DFT results

Compound & Space group & Functional & Result \\
\hline
CrVI$_4$ & P$\bar{1}$ & r²SCAN+U+rVV10 shifted to the HSE06 gap & refractive index at 589 nm (at 27° from c) 2.17; refractive index at 589 nm (at 49° from b) 2.28; refractive index at 589 nm (at 43° from b) 2.37 \\
Tl5PS4Br2 & Amm2 & r²SCAN+rVV10 shifted to the HSE06 gap & refractive index at 589 nm (along a) 2.69; refractive index at 589 nm (along b) 2.78; refractive index at 589 nm (along c) 2.56 \\
Cs$_3$B$_6$H$_{12}$Se$_4$Br & P6$_3$mc & r²SCAN shifted to the HSE06 gap & refractive index at 589 nm (across c) 1.85; refractive index at 589 nm (along c) 1.86 \\
Cs$_2$RbInBi$_2$ & Ibam & r²SCAN+rVV10 shifted to the HSE06 gap & refractive index at 589 nm (along a) 2.92; refractive index at 589 nm (along b) 2.88; refractive index at 589 nm (along c) 3.50 \\
Ho$_2$CrO$_6$ & C2/c & r²SCAN shifted to the HSE06 gap & refractive index at 589 nm (along b) 2.32; refractive index at 589 nm (at 3° from c) 2.33; refractive index at 589 nm (nearly perpendicular to the bc plane) 2.42 \\
T′-Pr$_2$CuO$_4$ & I4/mmm & r²SCAN shifted to the HSE06 gap & refractive index at 589 nm (across c) 2.65; refractive index at 589 nm (along c) 2.00 \\
KTcBr6Cl & P1 & r²SCAN+rVV10 shifted to the HSE06 gap & refractive index at 589 nm (at 19° from a) 2.21; refractive index at 589 nm (at 49° from b) 2.26; refractive index at 589 nm (nearly perpendicular to the ab plane) 3.38 \\
KCmGeS$_4$ & P2$_1$ & r²SCAN+rVV10 shifted to the HSE06 gap & refractive index at 589 nm (nearly perpendicular to the ab plane) 2.27; refractive index at 589 nm (along b) 2.34; refractive index at 589 nm (at 4° from a) 2.40 \\
BiSiSe$_3$ & R$\bar{3}$ & r²SCAN+rVV10 shifted to the HSE06 gap & refractive index at 589 nm (across c) 4.09; refractive index at 589 nm (along c) 3.68 \\
SnP$_4$O$_{12}$ & C2/c & r²SCAN shifted to the HSE06 gap & refractive index at 589 nm (at 53° from a) 1.61; refractive index at 589 nm (along b) 1.63; refractive index at 589 nm (at 26° from c) 1.63 \\
KScP$_2$Se$_7$ & C2 & r²SCAN+rVV10 shifted to the HSE06 gap & refractive index at 589 nm (nearly perpendicular to the ab plane) 2.58; refractive index at 589 nm (along b) 2.70; refractive index at 589 nm (at 3° from a) 2.91 \\
CaCuPuSe$_3$ & Cmcm & r²SCAN shifted to the HSE06 gap & refractive index at 589 nm (along a) 3.53; refractive index at 589 nm (along b) 2.89; refractive index at 589 nm (along c) 3.27 \\